r²SCAN+U predicts that cubic Ag4 Cu3 F12 Rb1 (Im-3, no. 204) has a highest Cu NQR frequency of 33.9 MHz, an electric field gradient Vzz at F of -8.45 ×10²¹ V/m² and an asymmetry parameter of the electric field gradient at F of 0.65.
r2SCAN meta-GGA predicts that cubic Au1 Ba2 Lu1 O6 (Fm-3m, no. 225) has a highest O NQR frequency of 2.88 MHz.